Simulation summary

1. Mg₈InGa₂ (C2/m, No. 12): r2SCAN meta-GGA width of hyperbolic range 0.00 eV, mean interband ε2 from 800 to 2500 nm 50
2. barium iron niobate (P6₃/mmc, No. 194), temp. 300 K: r²SCAN+U frequency below which heat is carried (50%) 58 cm-1, frequency below which heat is carried (90%) 202 cm-1
3. ordered CuIn₀.₅Ga₀.₅Se₂ (I4̄2m, No. 121): r²SCANh volume 23 Å³ per atom
4. Mn₅Si₃ (Cmmm, No. 65): r2SCAN meta-GGA plasma frequency 1.85 eV, rms Fermi velocity 1.68 ×10⁵ m/s, resistivity times mean free path 25.9 ×10⁻¹⁶ Ω m², lowest plasma frequency 1.71 eV, highest plasma frequency 1.96 eV, resistivity times mean free path along best axis 22.7 ×10⁻¹⁶ Ω m²